DFT results

r2SCAN predicts that LiBaHoS3 (Cmcm) has an electron density of states mass of 0.52 m_e, an effective density of conduction states at 300 K of 9.4e+18 per cm³, a distance to the next conduction band of 0.68 eV, a hole mass of 0.99 m_e, a hole density of states mass of 1.4 m_e and an effective density of valence states at 300 K of 4.1e+19 per cm³. r2SCAN predicts that DyBi2O4Br (P4/mmm) has an electron density of states mass of 0.28 m_e, an effective density of conduction states at 300 K of 3.7e+18 per cm³, a distance to the next conduction band of 2.05 eV, a hole mass of 0.99 m_e, a hole density of states mass of 1.9 m_e and an effective density of valence states at 300 K of 6.6e+19 per cm³. r2SCAN+rVV10 predicts that Pb5SeS4 (I4/mmm) has an electron density of states mass of 0.44 m_e, an effective density of conduction states at 300 K of 7.3e+18 per cm³, a distance to the next conduction band of 0.19 eV, a hole mass of 0.17 m_e, a hole density of states mass of 0.42 m_e and an effective density of valence states at 300 K of 6.8e+18 per cm³. r2SCAN predicts that ZnAl2Se4 (P-42m) has an electron density of states mass of 0.21 m_e, an effective density of conduction states at 300 K of 2.5e+18 per cm³, a distance to the next conduction band of 0.28 eV, a hole mass of 0.90 m_e, a hole density of states mass of 5.0 m_e and an effective density of valence states at 300 K of 2.8e+20 per cm³.